{"formula": "Lu3CAs", "sg": "Cmcm", "xc": "BEEF-vdW", "volume [Å3/atom]": 20}
{"formula": "Ti₃Pt₂Au", "sg": "P4/mmm", "xc": "r2SCAN", "volume [Å3/atom]": 16}
{"formula": "Cu2AsS3", "sg": "Cc", "xc": "r2SCAN", "volume [Å3/atom]": 19}
{"formula": "Rb3SO4F", "sg": "P-43m", "xc": "HSE06", "volume [Å3/atom]": 20}